{"compound": "C15H9F3O2", "space_group": "P21, no. 4", "method": "r2SCAN+rVV10", "average Bader volume of C [Å^3]": 9.9, "average Bader volume of H [Å^3]": 6.2, "average Bader volume of O [Å^3]": 17.5, "average Bader volume of F [Å^3]": 15.5}
{"compound": "WS2(0001) [P63/mmc] with a GaSe(0001) [P63/mmc] overlayer", "method": "r2SCAN+rVV10 with HSE06 band edges", "VBO (film relative to the substrate) [eV]": 0.0460, "CBO (film relative to the substrate) [eV]": 0.336}
{"compound": "diiron silicide (Fe2Si)", "space_group": "P-3m1, no. 164", "method": "PET-OMat-S (machine-learned potential)", "average volume per atom [A^3/atom]": 11}
{"compound": "Sn(IO3)4", "space_group": "P-1", "system": "O vacancy, site 2i at 0.27 0.14 0.55", "method": "r2SCAN+rVV10 with HSE06 band edges", "remark": "further charges may be stable", "transition level ε(0/+2) measured from the VBM [eV]": 1.76, "transition level ε(0/+2) measured down from the CBM [eV]": 2.45}